Task: estimate the r2SCAN result for monoclinic MgSi₁₀B₂O₂₄ in Cm, No. 8.
Answer: cell volume V 1373 Å³, number of atoms in the cell 74 and volume per atom 18.56 Å³

Task: estimate the vdW-DF2 result for WMoTe4 in P-3m1.
Answer: volume of the unit cell (12 atoms) 358.2 Å³